Ba2UO2I2F4 [I4/mmm] by r2SCAN -> total magnetization per formula unit 0.00 μ_B
La3Mg4Sn4 [Immm] by r2SCAN -> net magnetisation 0.70 μB per formula unit
CaVO3(OH) [Cm] by r2SCAN -> net moment 0.00 μB/formula unit
LiCu3BeSi2SeS6 [Cc] by HSE06 -> total magnetization per formula unit 0.00 μ_B